Calculated properties

formula	functional	remark	result
lithium sulfide (111)/lanthanum vanadate (010)	r2SCAN+rVV10 with HSE06 band edges	-	VBO (Li2S relative to LaVO4) 2.85 eV; CBO (Li2S relative to LaVO4) 2.06 eV
Pm-3m ScF3(110) on F-43m BeTe(110)	r2SCAN+rVV10 with HSE06 band edges	-	VBO (ScF3 relative to BeTe) -6.55 eV; CBO (ScF3 relative to BeTe) -0.14 eV
P21 Te2O5(001) on Fm-3m CsH(100)	r2SCAN+rVV10 with HSE06 band edges	-	VBO (Te2O5 relative to CsH) -0.56 eV; CBO (Te2O5 relative to CsH) -0.45 eV
I-42d ZnSnAs2(110) on F-43m CdSe(110)	r2SCAN+rVV10 with dielectric-dependent hybrid r2SCAN band edges	not checked against measurements	VBO (ZnSnAs2 relative to CdSe) 1.06 eV; CBO (ZnSnAs2 relative to CdSe) -0.06 eV
AgYTe2(001)/Ba2ZnBi2(010)	r2SCAN+rVV10 with HSE06 band edges	-	VBO (AgYTe2 relative to Ba2ZnBi2) -1.40 eV; CBO (AgYTe2 relative to Ba2ZnBi2) 0.00 eV
CaMg2As2(10-11)/indium phosphide (100)	r2SCAN+rVV10 with HSE06 band edges	-	VBO (CaMg2As2 relative to InP) 0.286 eV; CBO (CaMg2As2 relative to InP) 0.746 eV
zinc selenide (100)/tetragonal zirconia(001)	r2SCAN+rVV10 with HSE06 band edges	-	VBO (ZnSe relative to ZrO2) 3.76 eV; CBO (ZnSe relative to ZrO2) 0.41 eV
copper aluminum ditelluride (110)/cadmium tin phosphide (110), fit 3	DFT-HSE06	this method missed its lab check	VBO (CuAlTe2 relative to CdSnP2) 0.36 eV; CBO (CuAlTe2 relative to CdSnP2) 1.26 eV
C2/m As2Te3(201) on F-43m AlSb(110)	r2SCAN+rVV10 with HSE06 band edges	-	VBO (As2Te3 relative to AlSb) -0.249 eV; CBO (As2Te3 relative to AlSb) -1.14 eV
hexagonal zinc sulfide (0001)A [4H polytype]/aluminum phosphide (111)B, fit 2	r2SCAN+rVV10 with HSE06 band edges	-	VBO (ZnS relative to AlP) -0.167 eV; CBO (ZnS relative to AlP) 1.01 eV
I4/mmm La2O2Te(101) on F-43m AlAs(110)	r2SCAN+rVV10 with HSE06 band edges	-	VBO (La2O2Te relative to AlAs) 1.60 eV; CBO (La2O2Te relative to AlAs) 2.24 eV
Fm-3m Li2O(111) on Pnma LaGaO3(110)	r2SCAN+rVV10 with HSE06 band edges	-	VBO (Li2O relative to LaGaO3) 1.67 eV; CBO (Li2O relative to LaGaO3) 2.84 eV
beryllium telluride (110)/AlGaAs2(100) [zincblende (110)], fit 3	r2SCAN+rVV10 with dielectric-dependent hybrid r2SCAN band edges	this method missed its lab check	VBO (BeTe relative to AlGaAs2) -0.17 eV; CBO (BeTe relative to AlGaAs2) 0.70 eV
Cu2CdSnTe4(101)/tin sesquisulfide (101)	r2SCAN+rVV10 with HSE06 band edges	-	VBO (Cu2CdSnTe4 relative to Sn2S3) 0.471 eV; CBO (Cu2CdSnTe4 relative to Sn2S3) -0.241 eV
hexagonal boron nitride (0001)/BaAu2P4(011)	r2SCAN+rVV10 with HSE06 band edges	-	VBO (BN relative to BaAu2P4) -2.18 eV; CBO (BN relative to BaAu2P4) 2.57 eV
cadmium chloride (0001)/InGaO3(10-10), fit 3	r2SCAN+rVV10 with HSE06 band edges	-	VBO (CdCl2 relative to InGaO3) -1.63 eV; CBO (CdCl2 relative to InGaO3) -0.0605 eV
rhombohedral gallium oxide (01-12)/gallium phosphate (10-10), fit 2	r2SCAN+rVV10 with HSE06 band edges	-	VBO (Ga2O3 relative to GaPO4) 2.60 eV; CBO (Ga2O3 relative to GaPO4) 0.520 eV
lutetium stannate (110)/gadolinium orthogallate (100)	r2SCAN+rVV10 with HSE06 band edges	4f levels left out	VBO (Lu2Sn2O7 relative to GdGaO3) 0.37 eV; CBO (Lu2Sn2O7 relative to GdGaO3) -1.00 eV
gold(III) oxide (010)/tantalum(V) nitride (001)	r2SCAN+rVV10 with HSE06 band edges	-	VBO (Au2O3 relative to Ta3N5) -1.02 eV; CBO (Au2O3 relative to Ta3N5) -0.752 eV
sodium bromide (100)/rubidium germanium iodide (100)	r2SCAN+rVV10 with HSE06 band edges	-	VBO (NaBr relative to RbGeI3) -2.36 eV; CBO (NaBr relative to RbGeI3) 2.62 eV
Pnma GeS(001) on P21/c Ba3As14(010), fit 2	r2SCAN+rVV10 with HSE06 band edges	-	VBO (GeS relative to Ba3As14) 0.287 eV; CBO (GeS relative to Ba3As14) 0.217 eV
Pnma YCuS2(101) on C2/m As2Te3(001)	r2SCAN+rVV10 with HSE06 band edges	-	VBO (YCuS2 relative to As2Te3) -0.80 eV; CBO (YCuS2 relative to As2Te3) 1.19 eV